First-principles data

hexagonal ZrMn₆AlIn₃Sn₂ (space group No. 187) was studied in PBEsol, where its unit-cell volume (13 atoms) equals 211.0 Å³ and its volume per atom equals 16.23 Å³.